When SrRu2Al10 in Cmcm is calculated with r2SCAN, the avg. Im ε_inter for λ from 800 to 2500 nm is 29. When BiTi2Se6 in C2/m is calculated with r²SCAN+rVV10, the avg. Im ε_inter for λ from 800 to 2500 nm is 12. We ran r2SCAN on TaW2 in Cmcm and found that its avg. Im ε_inter for λ from 800 to 2500 nm is 36. We ran r2SCAN on ZrCuGeSb in P4/nmm and found that its avg. Im ε_inter for λ from 800 to 2500 nm is 31. We ran r2SCAN on LaCu9Si4 in I4/mcm and found that its avg. Im ε_inter for λ from 800 to 2500 nm is 38. When Sc6GaTe5 in C2/m is calculated with r²SCAN+rVV10, the avg. Im ε_inter for λ from 800 to 2500 nm is 8.8. We ran r2SCAN on TaNbGaC in P-3m1 and found that its avg. Im ε_inter for λ from 800 to 2500 nm is 24. We ran r2SCAN on SrAcGa3 in Cmcm and found that its avg. Im ε_inter for λ from 800 to 2500 nm is 21. When GaTi8N4 in I4/m is calculated with r2SCAN, the avg. Im ε_inter for λ from 800 to 2500 nm is 37. We ran r2SCAN on MnPd6Ge in P4/mmm and found that its avg. Im ε_inter for λ from 800 to 2500 nm is 41. We ran r2SCAN on BaCu2As2 in P4/nmm and found that its avg. Im ε_inter for λ from 800 to 2500 nm is 17. When Hf6RuSb2 in P-62m is calculated with r2SCAN, the avg. Im ε_inter for λ from 800 to 2500 nm is 34.